Simulation summary

Compound; Symmetry; Functional; Remark; B/G ratio; Compressional wave velocity [km s⁻¹]; S-wave velocity V_S [km s⁻¹]; Mean sound speed [km s⁻¹]; Debye temperature T_D [K]; Minimum lattice thermal conductivity [W/m·K]
Y8RhPt5; I-4; r2SCAN meta-GGA; metallic, and in good metals electrons carry most of the heat; 4.87; 3.51; 1.41; 1.60; 166; 0.43